First-principles data

Formula & Symmetry & Theory & T$_c$ (μ* = 0.10) [K] & T$_c$ (μ* = 0.16) [K] \\
\hline
BaIrGe3 & I4mm & PBEsol + spin-orbit coupling & 0.29 & 0.00 \\
Pt6CuGa & Fm-3m & r2SCAN & 3.8 & 1.9 \\
tetragonal Sc$_2$Mg$_2$Ag & I4/mmm & r2SCAN & 0.30 & 0.00 \\
tetragonal LaIrGe & I4$_1$md & r2SCAN & 0.23 & 0.00 \\
orthorhombic BaSn & Cmcm & PBEsol + spin-orbit coupling & 0.00 & 0.00 \\
orthorhombic LaPt & Cmcm & r2SCAN & 0.68 & 0.15 \\
half-Heusler MgPdSb & - & r2SCAN & 0.26 & 0.00 \\
rock-salt TaC & Fm-3m & r2SCAN & 14 & 9.2 \\
HfTa2C3 & Immm & r2SCAN & 7.3 & 3.6 \\
orthorhombic Nb$_3$GaC & Cmcm & r2SCAN & 2.9 & 0.95 \\